DFT results

At the r²SCAN level, FeCo$_{6}$Ge [P-6m2, hexagonal] shows a 4p orbital population per Ge atom (occupied states) of 3.3 and an occupied Ge 4p band center relative to the Fermi level of -5.00 eV.
According to r2SCAN+rVV10, C$_{10}$H$_{8}$Cl$_{4}$N$_{2}$Re [Pc, monoclinic] has a ⟨q$_{Bader}$⟩(N) of -1.33 e, a ⟨q$_{Bader}$⟩(H) of 0.12 e, a ⟨q$_{Bader}$⟩(Re) of 1.92 e, a ⟨q$_{Bader}$⟩(C) of 0.20 e and a ⟨q$_{Bader}$⟩(Cl) of -0.56 e.
According to r2SCAN+rVV10, the Cs$_{3}$MgI$_{5}$ (211) surface [I4/mcm, tetragonal] has a surface formation energy of 0.21 J/m2.
At the HSE level, Cl on O's site next to a vacancy of Al in α-Al2O3 [R-3c] (remark: Cl_O–v_Al(+3) can rearrange into a lower defect; Cl_O–v_Al can rearrange into a lower defect; v_Al(+2) can rearrange into a lower defect; the host may rearrange around v_Al(+2); v_Al can rearrange into a lower defect) shows a pairing energy (Cl$_{\mathrm{O}}^{•}$ + V$_{\mathrm{Al}}^{••}$ -> (Cl$_{\mathrm{O}}$–V$_{\mathrm{Al}}$)$^{•••}$, positive means attraction) of 2.53 eV.
At the HSE level, F on Se's site in Cd4Se3S [Pmn21] (site 4b at 0.25 0.33 0.12) shows an E(+/0) - E$_{VBM}$ of 1.70 eV and an E$_{CBM}$ - E(+/0) of 0.02 eV.
At the r2SCAN+rVV10 level, Au(001) on Si-ended V3Si(111) (A15 structure) shows a work of separation of 3.32 J/m2, a metal–substrate work of adhesion W$_{a}$ (not exceeding 2σ_metal) of 2.79 J/m2, an equilibrium contact angle of 0 degrees and an equilibrium interfacial distance d$_{0}$ of 1.40 angstrom.
At the r2SCAN+rVV10 shifted to the HSE06 gap level, RbCdScCl$_{6}$ [P-31c, trigonal] shows a direct absorption onset at α = 1 μm⁻¹ of 5.28 eV, a calculated onset–gap separation (E$_{onset}$ − E$_{gap}$) of 0.00 eV, a direct absorption onset at α = 10 μm⁻¹ of 5.65 eV, a direct optical absorption coefficient α at λ = 589 nm of 0.00 per μm and a maximum theoretical PV efficiency for a 0.5-micrometer-thick absorber (direct absorption only) of 0.0 %.
According to r²SCAN, La$_{2}$ZnSn$_{2}$ [C2/m, monoclinic] has a partial DOS of La 5d states at E$_{F}$ per eV and La atom of 0.30, a partial DOS of La 4f states at E$_{F}$ per eV and La atom of 0.036, a partial DOS of Zn 3d states at E$_{F}$ per eV and Zn atom of 0.005, a partial DOS of Sn 5s states at E$_{F}$ per eV and Sn atom of 0.006 and a partial DOS of Sn 5p states at E$_{F}$ per eV and Sn atom of 0.095.